## Ni2Co3O8 [P-1]
r2SCAN+U results
44 component of the elastic stiffness tensor in Voigt notation: 107 GPa
55 component of the elastic stiffness tensor in Voigt notation: 97.5 GPa
66 component of the elastic stiffness tensor in Voigt notation: 78.4 GPa
14 component of the elastic stiffness tensor in Voigt notation: -1.1 GPa
15 component of the elastic stiffness tensor in Voigt notation: -16.5 GPa
16 component of the elastic stiffness tensor in Voigt notation: -20.2 GPa

## Mg2Pt3Ge [R-3m]
r²SCAN results
D(E_F) with spin-orbit interaction: 0.20 per eV per atom

## TiO(SO3) [P21/c]
r²SCAN results
enthalpy of formation: -2.18 eV per atom

## pseudocubic Si3P4 [P-43m], O on P's site
DD-RSH-CAM results
ε(1+/0) − E_v: 0.58 eV
E_c − ε(1+/0): 0.34 eV
ε(0/1-) − E_v: 0.85 eV
E_c − ε(0/1-): 0.07 eV

## PdSb2F12 [P-1]
r2SCAN + SOC results
remark: The undoped crystal's own electrons and holes change the coefficient by 10 μV/K or more up to 10¹⁹ per cm³ at 600 K and up to 10²⁰ at 900 K, and the second set's often at heavier doping and lower temperature too. Those values, of which some even have their sign reversed, hang on the gap, and on giving electrons and holes the same relaxation time. r2SCAN usually makes a gap too narrow. HSE06 gives these bands a gap of 2.87 eV; The holes are so heavy that they may hop rather than move in bands, which the calculation assumes
undoped Seebeck coefficient at 600 K: -527 μV/K
undoped Seebeck coefficient at 900 K: -392 μV/K

## Al3BC [P63/mmc]
r²SCAN results
m_h (∥ ab): 0.40 m0
c-axis hole effective mass: 3.8 m0

## YSc2Zn [Immm], (011) surface, ending in half a plane of Y over Sc
r²SCAN results
E_surf: 1.38 J/m^2

## Ti2WMoS2Se6 [Pmm2], +1% biaxial strain in the (010) plane
r2SCAN+D3(BJ) results
min. optical phonon freq. at Γ (imag. as negative): 22.68 cm⁻¹